DFT (PBEsol) gives tantalum niobium vanadium selenide (TaNbV2Se6) [R3, rhombohedral] a volume of the unit cell (hexagonal axes, 30 atoms) of 584.8 Å³ and a volume per atom of 19.49 Å³.
DFT (r2SCAN) gives K2Si3O7 [R-3m, rhombohedral] a unit-cell volume (hexagonal axes, Z = 3) of 428.8 Å³ and a volume per atom of 11.91 Å³.
MACE-MPA-0 (machine-learned potential) predicts that Cd2SeS [P-4m2, tetragonal] has a unit cell volume of 112.8 Å³ and a number of atoms in the cell of 4.
r2SCAN+SOC gives sodium strontium lanthanum selenide (NaSr2LaSe4) [P2/m, monoclinic] a unit cell volume (Z = 1) of 236.6 Å³.
r2SCAN+D3(BJ) predicts that Y2OS2 [P4/nmm, tetragonal] has a volume of the conventional unit cell (10 atoms) of 203.3 Å³.
DFT (r2SCAN) gives strontium iron titanium oxide (Sr3Fe2TiO9) [P4/mmm, tetragonal] a unit cell volume (15 atoms) of 172.2 Å³.
r2SCAN+SOC gives Mg2Cu2BiSb [P-4m2] a conventional cell volume (Z = 2) of 247.1 Å³.
DFT (PBEsol) predicts that rubidium barium phosphide (RbBaP) [F-43m, cubic] has a unit cell volume (12 atoms) of 451.7 Å³ and a volume per atom of 37.64 Å³.
r2SCAN0 predicts that cobalt boride (CoB) [Pnma, orthorhombic] has a cell volume V (Z = 4) of 61.76 Å³ and a volume per atom of 7.720 Å³.
AFQMC gives Li4HF3 [Pm-3m, cubic] a unit cell volume of 63.99 Å³, a number of formula units Z of 1 and a volume per atom of 7.999 Å³.
PET-MAD-S 1.6+D3(BJ) (machine-learned potential) gives B6O [R-3m] a volume of the unit cell (hexagonal axes, Z = 6) of 302.1 Å³.
PET-OMAD-S+D3(BJ) (machine-learned potential) gives GeSn5N8 [Pm, monoclinic] a volume of the unit cell of 211.8 Å³ and a number of formula units Z of 1.